DFT results

| Formula | Space group | Theory | Remark | Result | expt. |
|---|---|---|---|---|---|
| KAgTe | No. 194 | r²SCAN+rVV10 | - | ΔE_hull 0.0 meV atom⁻¹; energy of cohesion 2.94 eV atom⁻¹; calculated density 4.95 g/cm³; ΔEf with SOC -0.736 eV atom⁻¹ | - |
| Rb2LiAs | Cmcm | r²SCAN+rVV10 | - | ΔE_hull 0.0 meV atom⁻¹; energy of cohesion 2.16 eV atom⁻¹; calculated density 3.17 g/cm³ | - |
| HfSe3 | Cmcm | r²SCAN+rVV10 | - | ΔE_hull 7 meV atom⁻¹; energy of cohesion 4.86 eV atom⁻¹; calculated density 7.18 g/cm³; ΔEf with SOC -1.162 eV atom⁻¹ | - |
| Ba2RhNpS6 | No. 12 | r2SCAN | - | ΔE_hull 67 meV atom⁻¹; energy of cohesion 4.84 eV atom⁻¹; calculated density 5.48 g/cm³; ΔEf with SOC -1.689 eV atom⁻¹ | - |
| NaVTcS3 | No. 2 | r2SCAN | - | ΔE_hull 74 meV atom⁻¹; energy of cohesion 4.49 eV atom⁻¹; calculated density 4.03 g/cm³ | - |
| SrAgBiF6 | No. 102 | r2SCAN | - | ΔE_hull 107 meV atom⁻¹; energy of cohesion 4.09 eV atom⁻¹; calculated density 5.16 g/cm³; ΔEf with SOC -2.670 eV atom⁻¹ | - |
| Y2NiTiO6 | No. 146 | r²SCAN+U | - | ΔE_hull 54 meV atom⁻¹; calculated density 5.42 g/cm³ | - |
| C15H9NO2 | No. 2 | r²SCAN+rVV10 | - | ΔE_hull 269 meV atom⁻¹; energy of cohesion 5.50 eV atom⁻¹; calculated density 1.54 g/cm³ | - |
| AlTiVO6 | No. 102 | r2SCAN | - | ΔE_hull 76 meV atom⁻¹; energy of cohesion 6.27 eV atom⁻¹; calculated density 4.24 g/cm³ | - |
| Ca13Sc6F43 | R3 | r2SCAN | - | ΔE_hull 8 meV atom⁻¹; energy of cohesion 5.65 eV atom⁻¹; calculated density 3.62 g/cm³ | - |
| PbCrSbO6 | No. 163 | r²SCAN+U | - | ΔE_hull 79 meV atom⁻¹; calculated density 7.47 g/cm³; ΔEf with SOC -1.631 eV atom⁻¹ | - |
| La6FeCl11 | No. 12 | r²SCAN+rVV10 | - | ΔE_hull 0.0 meV atom⁻¹; energy of cohesion 4.84 eV atom⁻¹; calculated density 4.30 g/cm³ | - |
| Zr2Ir2BiAs | No. 6 | r2SCAN | - | ΔE_hull 30 meV atom⁻¹; energy of cohesion 6.03 eV atom⁻¹; calculated density 11.36 g/cm³; ΔEf with SOC -0.859 eV atom⁻¹ | - |
| CoPtTaO6 | No. 102 | r²SCAN+U | - | ΔE_hull 46 meV atom⁻¹; calculated density 9.37 g/cm³; ΔEf with SOC -1.788 eV atom⁻¹ | - |
| LiInSe2 | R-3m | r2SCAN | - | ΔE_hull 65 meV atom⁻¹; energy of cohesion 3.24 eV atom⁻¹; calculated density 5.35 g/cm³ | LiInSe2 (orthorhombic, Pna21): density 4.47 g/cm³ |
| K3CeHo2S6 | C2/m | r²SCAN+rVV10 | 4f levels left out | ΔE_hull 6 meV atom⁻¹; calculated density 4.14 g/cm³; net magnetisation (Ho-4f moments not included) 1 μB per formula unit | - |